Simulation summary

Compound  Symmetry  Theory  Photon energy hν at the 1 per micron onset of direct absorption [eV]  Calculated E_onset − Eg [eV]  Photon energy hν at the 10 per micron onset of direct absorption [eV]  Coefficient of direct absorption for 589 nm light [per μm]  Ideal solar cell efficiency for a 0.5 μm thick absorber with direct absorption only [%]
rhombohedral Bi2PbCaO6  R3, rhombohedral  r2SCAN shifted to the HSE06 gap  3.51  0.07  3.52  0.00  1.2
orthorhombic ordered KNa0.5Li0.5O  Ibam, orthorhombic  r2SCAN shifted to the HSE06 gap  4.37  0.10  5.02  0.00  0.0
monoclinic Fe2Rb8O7  P21/c, monoclinic  r2SCAN+U shifted to the HSE06 gap  3.03  0.13  4.40  0.00  4.0
LiEuCu2F8  I422  r2SCAN shifted to the HSE06 gap  4.17  0.01  4.19  0.00  0.0
RbAl3P6O20  C2221  r2SCAN shifted to the HSE06 gap  8.69  1.14  9.60  0.00  0.0
tetragonal PoF4  I41/amd, tetragonal  r2SCAN shifted to the HSE06 gap  5.67  0.08  6.61  0.00  0.0
orthorhombic C7H8O3S  P212121, orthorhombic  r2SCAN+rVV10 shifted to the HSE06 gap  4.52  0.00  4.55  0.00  0.0
tetragonal C24H20BRb  I-42m, tetragonal  r2SCAN+rVV10 shifted to the HSE06 gap  4.79  0.06  4.81  0.00  0.0
Li2Co3F8  C2/m  r2SCAN+U shifted to the HSE06 gap  4.91  0.14  8.37  0.00  0.0
triclinic C9H13N5O3  P-1, triclinic  r2SCAN+rVV10 shifted to the HSE06 gap  4.25  0.06  4.35  0.00  0.0
weberite-type ScMgNa2F7  -  r2SCAN shifted to the HSE06 gap  8.85  0.18  9.53  0.00  0.0
NaNiF3  Cmcm  r2SCAN+U shifted to the HSE06 gap  6.43  0.14  6.72  0.00  0.0
tetragonal CoBa2SbO6  I4/mmm, tetragonal  r2SCAN+U shifted to the HSE06 gap  2.93  0.15  3.18  0.00  5.2
triclinic MgFeVP4O14  P1, triclinic  r2SCAN+U shifted to the HSE06 gap  3.01  0.02  4.53  0.00  1.7
LiPbPuBr6  P-31c  r2SCAN+rVV10 shifted to the HSE06 gap  3.57  0.28  5.22  0.00  0.6
monoclinic NpAcNa2O6  P21/c, monoclinic  r2SCAN shifted to the HSE06 gap  3.22  0.10  4.18  0.00  1.6